First-principles data

Formula  Space group  System  Theory  Remark  Result
triclinic Ge7Si25  No. 1  germanium monovacancy (V_Ge), Wyckoff 1a (1.0, 0.99, 0.25), at the chemical potential limit that most favors the defect  r2SCAN with HSE06 band edges  further charges may be stable  formation energy E_f of the defect with charge +2 for a Fermi level at the top of the valence band 4.75 eV; formation energy E_f of the defect with charge -1 for a Fermi level at the top of the valence band 4.22 eV; formation energy E_f of the defect with charge -2 for a Fermi level at the top of the valence band 5.15 eV; formation energy E_f of the defect with charge -3 for a Fermi level at the top of the valence band 6.67 eV
LiTbSe2  R-3m  interstitial H, in the growth that favours it most  r2SCAN with HSE06 band edges  -  formation energy E_f of the defect with charge +1 for a Fermi level at the top of the valence band 0.57 eV; formation energy E_f of the defect with charge 0 for a Fermi level at the top of the valence band 2.54 eV; formation energy E_f of the defect with charge -1 for a Fermi level at the top of the valence band 3.33 eV
K3Ag3As2  R-3m  K vacancy, site 3a at 0 0 0, in the growth that favours it most  r2SCAN+rVV10 with HSE06 band edges  -  formation energy E_f of the defect with charge 0 for a Fermi level at the top of the valence band 1.44 eV; formation energy E_f of the defect with charge -1 for a Fermi level at the top of the valence band 1.52 eV
tetragonal SrMg3TiN4  No. 88  strontium on the magnesium site (Sr_Mg), at (0.02, 0.41, 0.06), Wyckoff 16f, defect E_form minimized over allowed chemical potentials  r2SCAN with HSE06 band edges  -  formation energy E_f of the defect with charge 0 for a Fermi level at the top of the valence band 1.26 eV; formation energy E_f of the defect with charge -1 for a Fermi level at the top of the valence band 4.69 eV; formation energy E_f of the defect with charge -2 for a Fermi level at the top of the valence band 8.34 eV
HP2-SiS2  No. 14  oxygen substituting for sulfur (O_S), crystallographic site 4e at (0.41, 0.14, 0.58), synthesis conditions most favoring the defect  r2SCAN with HSE06 band edges  -  formation energy E_f of the defect with charge 0 for a Fermi level at the top of the valence band 0.53 eV
tetragonal CuGa3As2Se2  No. 115  selenium on the arsenic site (Se_As), optimal growth conditions for forming the defect  r2SCAN with HSE06 band edges  -  formation energy E_f of the defect with charge +1 for a Fermi level at the top of the valence band -0.07 eV; formation energy E_f of the defect with charge 0 for a Fermi level at the top of the valence band 0.90 eV
SrY2S4  Cmcm  Li on Sr's site, in the growth that favours it most  r2SCAN+rVV10 with HSE06 band edges  -  formation energy E_f of the defect with charge +1 for a Fermi level at the top of the valence band 0.35 eV; formation energy E_f of the defect with charge -1 for a Fermi level at the top of the valence band 1.98 eV
monoclinic La3ONS2  No. 12  lanthanum monovacancy (V_La), most favourable growth environment for this defect, position 4i, (x, y, z) = (0.2, 0, 0.67)  r2SCAN with HSE06 band edges  -  formation energy E_f of the defect with charge +3 for a Fermi level at the top of the valence band 2.98 eV; formation energy E_f of the defect with charge +2 for a Fermi level at the top of the valence band 3.56 eV; formation energy E_f of the defect with charge +1 for a Fermi level at the top of the valence band 4.45 eV; formation energy E_f of the defect with charge 0 for a Fermi level at the top of the valence band 5.57 eV; formation energy E_f of the defect with charge -2 for a Fermi level at the top of the valence band 8.49 eV; formation energy E_f of the defect with charge -3 for a Fermi level at the top of the valence band 9.88 eV
Sr3SiO  Pnma  La on Sr's site, site 4c at 0.01 0.25 0.06, in the growth that favours it most  r2SCAN+rVV10 with HSE06 band edges  -  formation energy E_f of the defect with charge +1 for a Fermi level at the top of the valence band -0.34 eV; formation energy E_f of the defect with charge 0 for a Fermi level at the top of the valence band 0.35 eV
orthorhombic Sr2Al2O5  No. 46  lanthanum substituting for strontium (La_Sr), optimal growth conditions for forming the defect  r2SCAN with HSE06 band edges  -  formation energy E_f of the defect with charge +1 for a Fermi level at the top of the valence band -3.33 eV
rhombohedral CaSi(BO3)2  No. 148  interstitial hydrogen atom (H_i), optimal growth conditions for forming the defect  r2SCAN with HSE06 band edges  -  formation energy E_f of the defect with charge +1 for a Fermi level at the top of the valence band -1.86 eV; formation energy E_f of the defect with charge -1 for a Fermi level at the top of the valence band 6.77 eV
orthorhombic K2LiAlP2  No. 72  potassium on the lithium site (K_Li), optimal growth conditions for forming the defect  r2SCAN with HSE06 band edges  -  formation energy E_f of the defect with charge 0 for a Fermi level at the top of the valence band 1.27 eV
orthorhombic Hg3CdS4  No. 31  mercury on the cadmium site (Hg_Cd), optimal growth conditions for forming the defect  r2SCAN+rVV10 with HSE06 band edges  -  formation energy E_f of the defect with charge +2 for a Fermi level at the top of the valence band 0.10 eV; formation energy E_f of the defect with charge 0 for a Fermi level at the top of the valence band 0.07 eV
monoclinic Ag2In2Te3S  No. 5  silver monovacancy (V_Ag), optimal growth conditions for forming the defect  r2SCAN+rVV10 with HSE06 band edges  -  formation energy E_f of the defect with charge 0 for a Fermi level at the top of the valence band 0.77 eV; formation energy E_f of the defect with charge -1 for a Fermi level at the top of the valence band 0.81 eV
orthorhombic CaNb2O4  No. 57  nitrogen substituting for oxygen (N_O), crystallographic site 8e at (0.01, 0.14, 0.5), synthesis conditions most favoring the defect  r2SCAN with HSE06 band edges  -  formation energy E_f of the defect with charge 0 for a Fermi level at the top of the valence band 1.11 eV; formation energy E_f of the defect with charge -1 for a Fermi level at the top of the valence band 1.18 eV
tetragonal MgGa2GeN4  No. 121  gallium on the germanium site (Ga_Ge), optimal growth conditions for forming the defect  r2SCAN with HSE06 band edges  further charges may be stable  formation energy E_f of the defect with charge +1 for a Fermi level at the top of the valence band 2.52 eV; formation energy E_f of the defect with charge 0 for a Fermi level at the top of the valence band 1.87 eV; formation energy E_f of the defect with charge -1 for a Fermi level at the top of the valence band 2.69 eV